Calculated properties

r2SCAN meta-GGA run on ZnCdGe2As4 [I-4, #82] finished: r2SCAN electron-phonon coupling constant λ at a doping of 0.05 holes per atom = 0.28, logarithmic average phonon frequency ω_log at 0.05 holes per atom in r2SCAN = 13.3 meV, anisotropic T_c at a doping of 0.05 holes per atom (r2SCAN) = 0.0 K, SC transition temperature (r2SCAN, hole-doped, 0.05 h⁺/atom) = 0.0 K